Computed values

crystal & symmetry & method & result \\
\hline
orthorhombic ZrVW & Imma, No. 74 & optB86b-vdW & cell volume V (Z = 4) 207.5 Å³; volume per atom 17.29 Å³ \\
PbFCl-type CaBrF & P4/nmm & DFT-r2SCAN & cell volume V 123.7 Å³; number of formula units Z 2 \\
YMn₂B₆ & Immm & DFT-PBEsol & cell volume V (Z = 2) 157.5 Å³; volume per atom 8.750 Å³ \\
orthorhombic HCoO$_2$ & Cmc2$_1$, No. 36 & vdW-DF-cx & cell volume V (Z = 4) 123.7 Å³; volume per atom 7.732 Å³ \\
CaLaTe2 & P4/mmm & r²SCAN+rVV10 & cell volume V 131.8 Å³; number of formula units Z 1; volume per atom 32.94 Å³ \\
orthorhombic NbMoO$_4$ & P2$_1$2$_1$2, No. 18 & r²SCAN+U & cell volume V (12 atoms) 142.0 Å³ \\
tetragonal ordered Si$_{0.5}$Sn$_{0.5}$ & P4$_3$22, No. 95 & MACE-MPA-0 (machine-learned potential) & cell volume V 219.5 Å³; number of atoms in the cell 8; volume per atom 27.44 Å³ \\
β-InSe & P63/mmc & PBE+D3(BJ) & cell volume V (8 atoms) 236.3 Å³; volume per atom 29.53 Å³ \\
alpha-boron trioxide & - & DFT (LDA) & cell volume V 127.7 Å³; number of formula units Z 3; volume per atom 8.514 Å³ \\
hexagonal GdNiIr$_4$ & P6$_3$/mmc, No. 194 & DFT-r2SCAN & cell volume V 199.2 Å³; number of atoms in the cell 12 \\
monoclinic Na$_3$Sc$_7$Zr$_3$S$_{15}$ & Cm, No. 8 & DFT-r2SCAN & cell volume V 1156 Å³; number of formula units Z 2 \\
SrTiO3 & P4mm & DFT-PBEsol & cell volume V (Z = 1) 59.19 Å³ \\
tetragonal GaAl$_6$BN$_8$ & P-4m2, No. 115 & DFT-r2SCAN & cell volume V 158.5 Å³; number of formula units Z 1 \\
tetragonal Sc$_3$ZrSn$_2$ & P-4m2, No. 115 & PET-OMAD-S (machine-learned potential) & cell volume V 137.2 Å³; number of atoms in the cell 6 \\
orthorhombic La$_2$Rh$_5$B$_4$ & Fmmm, No. 69 & DFT-r2SCAN & cell volume V 627.8 Å³; number of atoms in the cell 44 \\
SnSe2O6 & P21/c & DFT-PBEsol & cell volume V 271.0 Å³; number of atoms in the cell 18; volume per atom 15.05 Å³ \\
Al2LaInSi & I4mm & DFT-PBEsol & cell volume V (10 atoms) 212.3 Å³ \\
cubic Ti$_4$Ir$_7$Ge$_6$ & Im-3m, No. 229 & DFT-r2SCAN & cell volume V (Z = 2) 515.4 Å³ \\
rhombohedral KNdTe$_2$ & R-3m, No. 166 & SevenNet-l3i5 (machine-learned potential) & cell volume V (hexagonal axes, 12 atoms) 458.5 Å³ \\
orthorhombic Rb$_2$MnTe$_2$ & Ibam, No. 72 & DFT-r2SCAN & cell volume V (20 atoms) 798.4 Å³ \\
monoclinic CaGe$_2$P$_2$ & C2/m, No. 12 & BEEF-vdW & cell volume V 219.6 Å³; number of formula units Z 2 \\
cubic MgHfCuZn & F-43m, No. 216 & DFT-r2SCAN & cell volume V 260.8 Å³; number of atoms in the cell 16 \\
tetragonal BaC2 & I4/mmm & DFT-PBEsol & cell volume V (6 atoms) 133.4 Å³ \\
monoclinic Mg$_3$ZnSi$_4$O$_{12}$ & C2, No. 5 & DFT-PBEsol & cell volume V 562.6 Å³; number of formula units Z 2 \\
cubic Ce$_3$Ga & Pm-3m, No. 221 & DFT (LDA) & cell volume V 89.53 Å³; number of formula units Z 1 \\
monoclinic Mn$_2$Sc$_3$AlO$_8$ & P2$_1$/m, No. 11 & r²SCAN+U & cell volume V (28 atoms) 297.4 Å³ \\
rock-salt zinc telluride & - & vdW-DF3-opt2 & cell volume V (Z = 4) 186.6 Å³ \\
monoclinic KMnS$_2$ & C2/c, No. 15 & PET-OMat-S (machine-learned potential) & cell volume V 393.6 Å³; number of formula units Z 4; volume per atom 24.60 Å³ \\
orthorhombic MgZrTiO$_5$ & Amm2, No. 38 & rigid-ion Morse (force field) & cell volume V 409.0 Å³; number of atoms in the cell 32 \\
zinc-blende tantalum carbide & - & DFT-PBEsol & cell volume V (8 atoms) 110.2 Å³ \\
hexagonal CuBr (copper(I) bromide) & P6$_3$mc, No. 186 & DFT-PBE & cell volume V (4 atoms) 94.79 Å³ \\
CoReS4 & Cmmm & DFT-PBEsol & cell volume V (12 atoms) 194.3 Å³ \\